Simulation summary

Calculations on Cs2PdSe8 (I41/acd) with vdW-DF2 yield a unit cell volume of 3289 Å³, a number of formula units Z of 8 and a volume per atom of 37.38 Å³. With r²SCAN+U, we obtain for FeCrF6 (Imma, orthorhombic) a unit cell volume of 541.8 Å³, a number of formula units Z of 4 and a volume per atom of 16.93 Å³. Calculations on K2HfTeSe2 (Cmcm, orthorhombic) with r²SCAN+rVV10 yield a unit cell volume (24 atoms) of 787.9 Å³. With r2SCAN, we obtain for TaMoCN (Pmm2) a unit cell volume of 84.56 Å³, a number of atoms in the cell of 8 and a volume per atom of 10.57 Å³. With HSE06, we obtain for zinc-blende AlP a unit cell volume of 164.5 Å³ and a number of formula units Z of 4. With r2SCAN, we obtain for NbZn3 (P-6m2) a unit cell volume (Z = 1) of 61.77 Å³ and a volume per atom of 15.44 Å³. With PBE+U, we obtain for CdCoRhO4 (Pnma, orthorhombic) a unit cell volume (Z = 4) of 291.8 Å³. Calculations on Sr2La2O2S3 (C2/m) with vdW-DF yield a unit cell volume of 477.7 Å³, a number of atoms in the cell of 18 and a volume per atom of 26.54 Å³. Calculations on AuAg (Pmma, orthorhombic) with HSE06 yield a unit cell volume (4 atoms) of 70.36 Å³. With PET-MAD-S 1.6 (machine-learned potential), we obtain for Ti2Al (P-62m, hexagonal) a unit cell volume (6 atoms) of 101.6 Å³. Calculations on MoCo4Cu (I422, tetragonal) with PET-OMat-S (machine-learned potential) yield a unit cell volume (Z = 2) of 150.5 Å³. Calculations on Li2IrZn (F-43m, cubic) with optB86b-vdW yield a unit cell volume of 213.2 Å³ and a number of atoms in the cell of 16. With PBEsol, we obtain for Sr2GaNbO6 (Fm-3m, cubic) a unit cell volume of 488.9 Å³ and a number of atoms in the cell of 40. With optB86b-vdW, we obtain for TaNbCo4Al6 (I4/mmm, tetragonal) a unit cell volume of 314.6 Å³ and a number of formula units Z of 2. With LDA, we obtain for InGaN2 (P3m1, trigonal) a unit cell volume of 104.0 Å³, a number of formula units Z of 2 and a volume per atom of 13.00 Å³. Calculations on ZrSe2 (Pa-3, cubic) with GFN1-xTB (tight binding) yield a unit cell volume of 280.5 Å³ and a number of formula units Z of 4. Calculations on InGa3PSb3 (R3m) with PBEsol yield a unit cell volume (hexagonal axes, 24 atoms) of 663.7 Å³ and a volume per atom of 27.65 Å³. With r²SCAN+U, we obtain for AgCuAlF6 (C2/c) a unit cell volume (36 atoms) of 470.9 Å³. Calculations on C18H8F2S2 (P21/c, monoclinic) with r²SCAN+rVV10 yield a unit cell volume of 634.2 Å³ and a number of formula units Z of 2. Calculations on GeZr2O6 (Immm, orthorhombic) with r2SCAN yield a unit cell volume (18 atoms) of 186.6 Å³ and a volume per atom of 10.37 Å³. Calculations on TiHfCO (P4/mmm, tetragonal) with PBEsol yield a unit cell volume of 43.00 Å³ and a number of atoms in the cell of 4. Calculations on Hg7S3Te4 (Imm2, orthorhombic) with r2SCAN yield a unit cell volume of 870.0 Å³, a number of atoms in the cell of 28 and a volume per atom of 31.07 Å³. Calculations on Ba2LiO2Br (R-3m, rhombohedral) with r2SCAN yield a unit cell volume (hexagonal axes) of 464.2 Å³ and a number of formula units Z of 3. With PBE, we obtain for Pt a unit cell volume of 62.50 Å³, a number of atoms in the cell of 4 and a volume per atom of 15.63 Å³. Calculations on AlAsO4 (P3121) with vdW-DF2 yield a unit cell volume of 260.9 Å³ and a number of formula units Z of 3. With rev-vdW-DF2, we obtain for 12R-PbI2 a unit cell volume (hexagonal axes, Z = 6) of 767.0 Å³ and a volume per atom of 42.61 Å³. With GFN1-xTB (tight binding), we obtain for AlGaAs2 (P4/mmm, tetragonal) a unit cell volume (4 atoms) of 71.77 Å³ and a volume per atom of 17.94 Å³. Calculations on Ga3P2As (P3m1, trigonal) with MACE-MPA-0 (machine-learned potential) yield a unit cell volume (Z = 1) of 130.6 Å³. Calculations on ZnMoH6 (R-3m) with r2SCAN yield a unit cell volume (hexagonal axes, Z = 3) of 148.5 Å³. With AM05, we obtain for Nb4RuMo3 (P4/mmm, tetragonal) a unit cell volume of 128.3 Å³ and a number of formula units Z of 1. Calculations on Tl2CrV3O8 (C2/m) with PBE+U yield a unit cell volume (28 atoms) of 371.3 Å³. With r2SCAN, we obtain for Ti4NiPd (P4/mmm) a unit cell volume (Z = 1) of 91.16 Å³.